DFT results

In experiments on PtAl2 (Fm-3m), the density is 7.963 g/cm³ (X-ray). With r2SCAN meta-GGA, we obtain for fluorite-type PtAl2 (space group Fm-3m) a modulus of rigidity of 44.3 GPa, a Young's modulus (Y) of 121 GPa, a Poisson ratio (ν) of 0.36, a crystallographic density Dx of 8.04 g/cm^3, a bulk modulus B of 143 GPa and a universal elastic anisotropy index of 0.10.
With r2SCAN meta-GGA, we obtain for amorphous Si20C26N14H40 (density 2.172 g/cm³) (remark: a learned potential made the glass) a static dielectric constant of 6.07.
With HSE06 hybrid DFT, we obtain for substitutional Sn adjacent to a Ni interstitial defect in diamond cubic silicon (space group Fd-3m) a binding energy of the complex (positive means attraction) for Fermi level at the valence band maximum of 0.02 eV.
Calculations on amorphous 47.9CaO·19.8Al2O3·32.3SiO2 with r2SCAN+rVV10 (remark: a learned potential made the glass; this method failed its lab check; its conductivities tend to be low) yield a thermal conductivity (Allen-Feldman, 100 K) of 0.512 W/(m K), a thermal conductivity (Allen-Feldman, 150 K) of 0.705 W/(m K), a thermal conductivity (Allen-Feldman, 200 K) of 0.831 W/(m K), a thermal conductivity (Allen-Feldman, 250 K) of 0.915 W/(m K), a thermal conductivity (Allen-Feldman, 400 K) of 1.05 W/(m K) and a thermal conductivity (Allen-Feldman, 500 K) of 1.09 W/(m K).
With r2SCAN+rVV10, we obtain for amorphous Sn6Sb59Se35 (remark: a learned potential made the glass; this method failed its lab check; its conductivities tend to be low) a thermal conductivity (Allen-Feldman, 600 K) of 0.177 W/(m K).
Calculations on RbScTe2(11-20) surface (space group R-3m) (4.3 Å thick) with HSE06 hybrid DFT yield a surface ionisation energy of 5.26 eV.
Calculations on Nb2PtSe4S2 (space group C2/m) with r2SCAN+rVV10 yield an unsigned quadrupole coupling constant (QCC) of S of 1.93 MHz and a position of the highest-frequency peak in the sulfur NQR spectrum of 1.10 MHz.
Calculations on Si substituting for C (site 2 of 3) in Zr7C3N4 (space group Cm) (1 in 9) with HISS yield an average DOS within approximately ±0.4 eV of the Fermi level of 0.189 states/eV per atom.